Calculated properties

crystal, symmetry, method, result
Mo9Rb2S11, "R-3c, rhombohedral", DFT (r2SCAN), unscreened plasma energy of free electrons 1.30 eV; least unscreened plasma energy over polarisations 1.23 eV; lowest plasmon 16.11 eV; sunlight absorbed by an opaque piece 66 %; daylight through a 10 nm film 40 %; width of hyperbolic range 0.00 eV
SbSe8Zr3, "R-3m, rhombohedral", r2SCAN+rVV10, unscreened plasma energy of free electrons 1.80 eV; least unscreened plasma energy over polarisations 0.44 eV; lowest plasmon 18.40 eV; interband onset 0.43 eV; sunlight absorbed by an opaque piece 67 %; daylight through a 10 nm film 41 %
Cu2NiSn4, "C2/m, monoclinic", DFT (r2SCAN), unscreened plasma energy of free electrons 6.18 eV; least unscreened plasma energy over polarisations 5.72 eV; lowest plasmon 14.54 eV; plasmonic quality −ε1/ε2 at 633 nm 0.48; sunlight absorbed by an opaque piece 29 %; daylight through a 10 nm film 16 %
CuGa4Mg5, "P4/mmm, tetragonal", DFT (r2SCAN), unscreened plasma energy of free electrons 8.68 eV; least unscreened plasma energy over polarisations 7.98 eV; lowest plasmon 13.04 eV; plasmonic quality −ε1/ε2 at 633 nm 2.4; sunlight absorbed by an opaque piece 14 %; daylight through a 10 nm film 25 %
Co2AuZn3, Cmmm, DFT (r2SCAN), unscreened plasma energy of free electrons 5.98 eV; least unscreened plasma energy over polarisations 5.78 eV; lowest plasmon 12.70 eV; sunlight absorbed by an opaque piece 39 %; daylight through a 10 nm film 24 %; width of hyperbolic range 0.00 eV
Al9Ca2La, "R-3m, rhombohedral", DFT (r2SCAN), unscreened plasma energy of free electrons 3.94 eV; least unscreened plasma energy over polarisations 3.66 eV; lowest plasmon 13.65 eV; plasmonic quality −ε1/ε2 at 633 nm 0.52; sunlight absorbed by an opaque piece 30 %; daylight through a 10 nm film 18 %
CrNbSi4, "C2/m, monoclinic", DFT (r2SCAN), unscreened plasma energy of free electrons 3.66 eV; least unscreened plasma energy over polarisations 2.62 eV; lowest plasmon 20.96 eV; sunlight absorbed by an opaque piece 52 %; daylight through a 10 nm film 19 %; width of hyperbolic range 0.00 eV
Bi2CuPd8, "C2/m, monoclinic", DFT (r2SCAN), unscreened plasma energy of free electrons 4.46 eV; least unscreened plasma energy over polarisations 4.09 eV; plasmonic quality −ε1/ε2 at 633 nm 0.42; sunlight absorbed by an opaque piece 35 %; daylight through a 10 nm film 28 %; width of hyperbolic range 0.00 eV